At the hybrid DFT (HSE06) level, B20 RuGe [P213] (temperature: 300) shows a HSE06 lattice thermal conductivity κ_lat in the c direction at 300 K from the phonon Boltzmann equation of 11.69 W/mK.